DFT results

Q: What does r2SCAN give for Ba8Zn2Ga (C2/m, monoclinic)?
A: The stiffness matrix element C46 is 1.2 GPa.